With BEEF-vdW, we obtain for La2PtTe (space group R-3m) a formation enthalpy of -1.37 eV atom⁻¹.